DFT results

Crystal & Space group & Method & Net magnetic moment [μB/atom] \\
\hline
FePtNiCu & I-4m2 & PBEsol & 1.0 \\
Rh$_2$MnSi & P4/mmm & r2SCAN & 0.0 \\